DFT results

With r²SCAN+D3(BJ)+SOC, we obtain for trigonal Cs2NaRhCl6 in P-3m1 a cell volume V of 282.4 Å³ and a number of atoms in the cell of 10.
With PBE, we obtain for orthorhombic TaNb5P6 in Imm2 a cell volume V (24 atoms) of 383.0 Å³ and a volume per atom of 15.96 Å³.
With r²SCAN, we obtain for D019 GdAl3 a volume of the unit cell of 159.3 Å³ and a number of atoms in the cell of 8.
Calculations on β-K2SO4-type Tl2SeO4 with optB88-vdW yield a unit cell volume of 529.5 Å³ and a number of formula units Z of 4.
With r²SCAN, we obtain for monoclinic AlNbO4 a unit cell volume of 282.1 Å³ and a number of formula units Z of 4.
Calculations on tetragonal SmTiGe in I4/mmm with r²SCAN yield a unit cell volume (Z = 4) of 264.7 Å³.
Calculations on Ca2CoNiN2 in Pmmm with OFR2 yield a unit cell volume of 86.21 Å³ and a number of formula units Z of 1.
Calculations on scheelite-type CaMoO4 with PET-OMat-S+D3(BJ) (machine-learned potential) yield a unit cell volume (24 atoms) of 312.7 Å³.
With vdW-DF-cx, we obtain for rhombohedral Mg2PCl in R3m a conventional cell volume (hexagonal axes, Z = 3) of 309.6 Å³.
With CAM-B3LYP, we obtain for Cd4BeS5 in I-4m2 a unit cell volume (Z = 2) of 461.2 Å³.
With PBEsol, we obtain for B1 CaSe a unit cell volume of 202.9 Å³ and a number of formula units Z of 4.
Calculations on cubic HfRhBi in F-43m with r²SCAN+rVV10 yield a volume of the conventional unit cell (Z = 4) of 256.7 Å³.